DFT results

Formula  Space group  Theory  Result
Co3Hf2Mo  P6_3/mmc  r2SCAN  field gradient Vzz (Hf) 6.81 ×10²¹ V/m²; field gradient's asymmetry (Hf) 0.17; quadrupole coupling size (Hf) 555 MHz; highest NQR line (Hf) 119 MHz; field gradient Vzz (Mo) -3.41 ×10²¹ V/m²; field gradient's asymmetry (Mo) 0.26
NbIn  I4/mmm  r2SCAN  field gradient Vzz (Nb) 5.51 ×10²¹ V/m²; field gradient's asymmetry (Nb) 0.83; quadrupole coupling size (Nb) 42.6 MHz; highest NQR line (Nb) 6.68 MHz; field gradient Vzz (In) 14.8 ×10²¹ V/m²; field gradient's asymmetry (In) 0.76
FeNiZr  Imma  r2SCAN  field gradient Vzz (Zr) 0.89 ×10²¹ V/m²; field gradient's asymmetry (Zr) 0.87; quadrupole coupling size (Zr) 3.78 MHz; highest NQR line (Zr) 1.02 MHz; field gradient Vzz (Fe) -4.67 ×10²¹ V/m²; field gradient's asymmetry (Fe) 0.29
BaF8Y2  I-42m  r2SCAN  field gradient Vzz (Ba) 4.46 ×10²¹ V/m²; field gradient's asymmetry (Ba) 0.00; quadrupole coupling size (Ba) 25.5 MHz; highest NQR line (Ba) 12.7 MHz; field gradient Vzz (Y) 5.10 ×10²¹ V/m²; field gradient's asymmetry (Y) 0.93
PtRh5Se8  F-43m  r2SCAN  field gradient Vzz (Pt) 0.00 ×10²¹ V/m²
GaRhY  Pnma  r2SCAN  field gradient Vzz (Y) 3.11 ×10²¹ V/m²; field gradient's asymmetry (Y) 0.65; field gradient Vzz (Rh) 4.51 ×10²¹ V/m²; field gradient's asymmetry (Rh) 0.25; field gradient Vzz (Ga) 5.68 ×10²¹ V/m²; field gradient's asymmetry (Ga) 0.19
AgBi2S5Y  Cmc2_1  r2SCAN+rVV10  field gradient Vzz (Ag) 10.1 ×10²¹ V/m²; field gradient's asymmetry (Ag) 0.98; field gradient Vzz (Y) -1.09 ×10²¹ V/m²; field gradient's asymmetry (Y) 0.63
CdNdNi4  F-43m  r2SCAN  field gradient Vzz (Nd) 0.00 ×10²¹ V/m²; field gradient Vzz (Ni) -1.39 ×10²¹ V/m²; field gradient's asymmetry (Ni) 0.00; quadrupole coupling size (Ni) 5.43 MHz; highest NQR line (Ni) 2.72 MHz; field gradient Vzz (Cd) 0.00 ×10²¹ V/m²
GeIrTe4  C2/m  r2SCAN+rVV10  field gradient Vzz (Ge) -4.61 ×10²¹ V/m²; field gradient's asymmetry (Ge) 0.69; quadrupole coupling size (Ge) 21.9 MHz; highest NQR line (Ge) 3.50 MHz
Mn5PdS8  F-43m  r2SCAN  field gradient Vzz (Pd) 0.00 ×10²¹ V/m²
Zr2Cr2Ge2C  C2/m  r2SCAN  field gradient Vzz (Zr) 3.57 ×10²¹ V/m²; field gradient's asymmetry (Zr) 0.92; quadrupole coupling size (Zr) 15.2 MHz; highest NQR line (Zr) 4.07 MHz; field gradient Vzz (Cr) 4.32 ×10²¹ V/m²; field gradient's asymmetry (Cr) 0.86
spinel CuRh2Se4  -  r2SCAN  field gradient Vzz (Cu) 0.00 ×10²¹ V/m²; field gradient Vzz (Rh) -4.07 ×10²¹ V/m²; field gradient's asymmetry (Rh) 0.00; field gradient Vzz (Se) -0.30 ×10²¹ V/m²; field gradient's asymmetry (Se) 0.00
K2Cu3(SeO3)4  P-1  r2SCAN+U  field gradient Vzz (K) 1.72 ×10²¹ V/m²; field gradient's asymmetry (K) 0.54; quadrupole coupling size (K) 2.51 MHz; highest NQR line (K) 1.32 MHz
Ca10Ge3Pt7  P6_3/mcm  r2SCAN  field gradient Vzz (Ge) -4.92 ×10²¹ V/m²; quadrupole coupling size (Ge) 23.3 MHz; highest NQR line (Ge) 3.87 MHz
SrYSi3  Cmcm  r2SCAN  field gradient Vzz (Sr) -1.62 ×10²¹ V/m²; field gradient's asymmetry (Sr) 0.03; quadrupole coupling size (Sr) 12.0 MHz; highest NQR line (Sr) 2.00 MHz; field gradient Vzz (Y) 0.43 ×10²¹ V/m²; field gradient's asymmetry (Y) 0.05
La5Mg4Cu  P4/mmm  r2SCAN  field gradient Vzz (Cu) -1.03 ×10²¹ V/m²; field gradient's asymmetry (Cu) 0.00; quadrupole coupling size (Cu) 5.46 MHz; highest NQR line (Cu) 2.73 MHz